Computed values

IrInGa2 (space group Cmcm) by r2SCAN => states at the Fermi level 0.29 per eV per atom
RhZnGe (space group I4/mmm) by r2SCAN => states at the Fermi level 0.40 per eV per atom
Sr6ZnIn5 (space group Cmmm) by r2SCAN => states at the Fermi level 0.52 per eV per atom
Co3CdN (space group Pm-3m) by r2SCAN => states at the Fermi level 0.55 per eV per atom
CuAu5 (space group Amm2) by r2SCAN => states at the Fermi level 0.28 per eV per atom
SrCaAl2Si2 (space group P-3m1) by r2SCAN => states at the Fermi level 0.37 per eV per atom
Ta5Mo4Mn (space group P4/mmm) by r2SCAN => states at the Fermi level 0.52 per eV per atom
Ca4Ag2Zn (space group R-3m) by r2SCAN => states at the Fermi level 0.94 per eV per atom
Ti5V8 (space group R-3m) by r2SCAN => states at the Fermi level 1.32 per eV per atom
La3ScZn4 (space group P4/mmm) by r2SCAN => states at the Fermi level 1.01 per eV per atom
MoNi12In3 (space group P4/mmm) by r2SCAN => states at the Fermi level 0.47 per eV per atom
BaIrGe (space group P213) by r2SCAN => states at the Fermi level 0.70 per eV per atom
Mn4GeC2As (space group P-6m2) by r2SCAN => states at the Fermi level 0.34 per eV per atom
Ta2Ni7 (space group C2/m) by r2SCAN => states at the Fermi level 0.61 per eV per atom
Ni6Cu2Ga (space group P42/mnm) by r2SCAN => states at the Fermi level 0.86 per eV per atom
Ti3S (space group I-4) by r2SCAN => states at the Fermi level 0.83 per eV per atom
Mg6CoSn2 (space group P-62m) by r2SCAN => states at the Fermi level 0.47 per eV per atom
FeCoIr4 (space group Cmc21) by r2SCAN => states at the Fermi level 0.85 per eV per atom
BaZn2Al2 (space group I4/mmm) by r2SCAN => states at the Fermi level 0.39 per eV per atom
LiAu6In (space group P-6m2) by r2SCAN => states at the Fermi level 0.26 per eV per atom
Ca8Mg2Ir (space group C2/m) by r2SCAN => states at the Fermi level 0.89 per eV per atom
Ba2PdAgSb2 (space group P-6m2) by r²SCAN+rVV10 => states at the Fermi level 0.24 per eV per atom
Ba3Mg3Al8 (space group Immm) by r2SCAN => states at the Fermi level 0.24 per eV per atom
La6P5S (space group C2/m) by r²SCAN+rVV10 => states at the Fermi level 0.20 per eV per atom